Compound & Space group & observed & Method & Remark & Result \\
\hline
Na₂Ni(C₅O₅)₂·6H₂O & #2 & - & r2SCAN+U+rVV10 & - & hull distance 163 meV atom⁻¹; calculated density 2.03 g/cc \\
NaRaTaSe4 & P21/m & - & r2SCAN+rVV10 & - & hull distance 11 meV atom⁻¹; cohesive energy 4.54 eV atom⁻¹; calculated density 5.72 g/cc; E_form (SOC) -1.398 eV atom⁻¹ \\
RbDyMgTe3 & Cmcm & - & r2SCAN+rVV10 & 4f levels left out & hull distance 9 meV atom⁻¹; calculated density 5.16 g/cc; E_form (SOC) -1.420 eV atom⁻¹ \\
SrO & #194 & SrO (Fm-3m): cohesive energy = 5.2 eV per atom (atomization enthalpy at 298 K, from measured heats, thermochemical cycle); SrO (rock-salt, Fm-3m): density = 5.1 g/cm³ & r²SCAN & - & hull distance 91 meV atom⁻¹; cohesive energy 5.20 eV atom⁻¹; calculated density 5.09 g/cc \\
GaBr & #12 & - & r2SCAN+rVV10 & - & hull distance 29 meV atom⁻¹; cohesive energy 2.86 eV atom⁻¹; calculated density 3.97 g/cc \\
Ba₃NpN₄ & #31 & - & r²SCAN & - & hull distance 6 meV atom⁻¹; cohesive energy 4.71 eV atom⁻¹; calculated density 7.10 g/cc; E_form (SOC) -1.028 eV atom⁻¹ \\
Al₆Am₄O₁₂Te & #217 & - & r²SCAN & - & hull distance 1 meV atom⁻¹; cohesive energy 5.97 eV atom⁻¹; calculated density 5.89 g/cc; E_form (SOC) -3.026 eV atom⁻¹ \\
K2HgPo2 & Ibam & - & r2SCAN+rVV10 & - & hull distance 0.0 meV atom⁻¹; cohesive energy 2.24 eV atom⁻¹; calculated density 5.79 g/cc; E_form (SOC) -0.706 eV atom⁻¹ \\
Cs₃Fe₂S₄ & #62 & - & r2SCAN+rVV10 & - & hull distance 0.0 meV atom⁻¹; cohesive energy 3.88 eV atom⁻¹; calculated density 3.98 g/cc \\
Sr₂NpVO₆ & #14 & - & r²SCAN & - & hull distance 56 meV atom⁻¹; cohesive energy 6.15 eV atom⁻¹; calculated density 6.86 g/cc; E_form (SOC) -3.197 eV atom⁻¹ \\
FrVOCl4 & C2 & - & r2SCAN+U+rVV10 & - & hull distance 3 meV atom⁻¹; calculated density 3.76 g/cc; E_form (SOC) -1.709 eV atom⁻¹ \\
Cs2IrH4F10 & P21/c & - & r²SCAN & - & hull distance 0.0 meV atom⁻¹; cohesive energy 3.66 eV atom⁻¹; calculated density 4.24 g/cc; E_form (SOC) -2.102 eV atom⁻¹ \\
C₁₃H₁₀BrNO₂ & #2 & - & r2SCAN+rVV10 & - & hull distance 267 meV atom⁻¹; cohesive energy 5.15 eV atom⁻¹; calculated density 1.75 g/cc \\
FrHgPo & Immm & - & r2SCAN+rVV10 & - & hull distance 0.0 meV atom⁻¹; calculated density 8.01 g/cc; E_form (SOC) -0.622 eV atom⁻¹; DOS(EF) (with SOC) 0.003 per eV per atom \\
Sr₃CoRuO₆ & #15 & - & r2SCAN+U & - & hull distance 0.0 meV atom⁻¹; calculated density 5.78 g/cc \\
CuHgPuO₅ & #15 & - & r2SCAN+U & - & hull distance 84 meV atom⁻¹; calculated density 8.08 g/cc; E_form (SOC) -1.674 eV atom⁻¹ \\
CsRbSiTeS₂ & #12 & - & r2SCAN+rVV10 & - & hull distance 7 meV atom⁻¹; cohesive energy 3.68 eV atom⁻¹; calculated density 3.53 g/cc; E_form (SOC) -1.160 eV atom⁻¹ \\
K₂TlInCl₄ & #10 & - & r2SCAN+rVV10 & - & hull distance 53 meV atom⁻¹; cohesive energy 3.17 eV atom⁻¹; calculated density 3.59 g/cc; E_form (SOC) -1.639 eV atom⁻¹ \\
CoGe(BO₃)₂ & #148 & - & r2SCAN+U & - & hull distance 12 meV atom⁻¹; calculated density 4.73 g/cc \\
C₃H₄KN₃O₄ & #12 & - & r2SCAN+rVV10 & - & hull distance 1 meV atom⁻¹; cohesive energy 4.88 eV atom⁻¹; calculated density 2.04 g/cc \\
MgMnFeO₄ & #91 & - & r2SCAN+U & - & hull distance 37 meV atom⁻¹; calculated density 4.36 g/cc \\
YCd₃P₃ & #194 & - & r²SCAN & - & hull distance 23 meV atom⁻¹; cohesive energy 3.12 eV atom⁻¹; calculated density 5.30 g/cc \\
AgAsO₃ & #15 & - & r²SCAN & - & hull distance 39 meV atom⁻¹; cohesive energy 3.80 eV atom⁻¹; calculated density 5.36 g/cc \\
UIBr₂ & #63 & - & r2SCAN+rVV10 & - & hull distance 9 meV atom⁻¹; cohesive energy 4.20 eV atom⁻¹; calculated density 6.73 g/cc; E_form (SOC) -1.542 eV atom⁻¹ \\